First-principles data

According to r2SCAN with HSE06 band edges, substitutional fluorine on the sulfur site (F_S) in Mg2SnS4 (Pnma) (8d site (0.17, 0.5, 0.24)) (remark: further charges may be stable) has an E(-1/+1) - E_VBM of 1.89 eV and an E_CBM - E(-1/+1) of 1.35 eV.

At the r2SCAN+rVV10 with HSE06 band edges level, a NiTiO3 (0001) (R-3)/BaSe3 (100) (P-42_1m) stack shows an E_v(NiTiO3) - E_v(BaSe3) of 0.15 eV and an E_c(NiTiO3) - E_c(BaSe3) of 2.46 eV.